Simulation summary

We ran r²SCAN on Fe2As (P-62m) and found that its net magnetic moment is 4.44 μB/formula unit.

When CaAg₂PuCl₈ (P2/m, no. 10) is calculated with r2SCAN+rVV10, the net moment is 0.00 μB per formula unit.

When YFe₄Zn₈ (I4/mmm, no. 139) is calculated with r²SCAN, the net moment per formula unit is 0.00 μB.

When AgRuF₇ (Imma, no. 74) is calculated with r2SCAN+rVV10, the magnetic moment per formula unit is 0.00 μB.

When La₇InAl₇ZrO₂₄ (Cm, no. 8) is calculated with r2SCANh, the magnetic moment per formula unit is 0.00 μB.

When Hf₃VRu₄ (P4/mmm, no. 123) is calculated with r²SCAN, the net moment is 0.00 μB/formula unit.

When NiIn₂Sb₃ (Cmc2₁, no. 36) is calculated with r2SCAN+rVV10, the total magnetic moment is 0.00 μB/formula unit.

When RbLiGd2O4 (Cmcm) is calculated with GGA-PBE, the net moment is 0.00 μB/formula unit.

When CoZnOSe (P3m1, no. 156) is calculated with PBE+U (remark: another spin order may be lower), the net magnetic moment per formula unit is 2.97 μB.

We ran r²SCAN on Ti₇MoN₈ (Fm3̄m, no. 225) and found that its magnetic moment is 0.00 μB/formula unit.

We ran r2SCAN+rVV10 on Cs₂LiTl₂Cl₅ (I4̄m2, no. 119) and found that its net moment per formula unit is 0.00 μB.

When Li₃Co₄Cr₃O₁₀ (C2, no. 5) is calculated with r2SCAN+U, the magnetic moment per formula unit is 21.0 μB.

When Sr₂IrBiO₆ (P1̄, no. 2) is calculated with r²SCAN (remark: not the ground state; doubtful), the net magnetic moment per formula unit is 2.0 μB.

We ran r²SCAN on chalcopyrite AgFeSe2 (I-42d) and found that its net magnetic moment per formula unit is 0.00 μB.

When PrFeGe₂O₇ (P2₁/c, no. 14) is calculated with r2SCAN+U (remark: 4f moments left out), the total magnetic moment per formula unit is 0.00 μB.

We ran r2SCAN+rVV10 on CsInGeTe₄ (C2, no. 5) and found that its net magnetic moment is 0.00 μB/formula unit.

When Si₂H₆ClF (Cm, no. 8) is calculated with r2SCAN+D4, the magnetic moment is 0.00 μB/formula unit.

When ZnAl₂GeSe₆ (P4̄, no. 81) is calculated with r2SCAN+rVV10, the total magnetic moment is 0.00 μB/formula unit.

When trifluoroborane (P1̄, no. 2) is calculated with HSE06+D3, the net moment per formula unit is 0.00 μB.

We ran r²SCAN on cubic K2LiAlF6 (Fm-3m) and found that its magnetic moment per formula unit is 0.00 μB.

We ran GGA-PBE on CuMnV₂S₇ (C2, no. 5) (remark: another spin order may be lower) and found that its magnetic moment per formula unit is 4.05 μB.

We ran r²SCAN on Sc₂Zr₁₀Ga₄C₇Br (R3̄m, no. 166) and found that its net moment is 0.00 μB/formula unit.

We ran r²SCAN on SmCuGa₃ (I4̄m2, no. 119) (remark: another spin order may be lower) and found that its total magnetic moment is 5.76 μB per formula unit.

We ran PBEsol+SOC on MoAu3 (Pmmn) (remark: another spin order may be lower) and found that its magnetic moment per formula unit is 0.75 μB.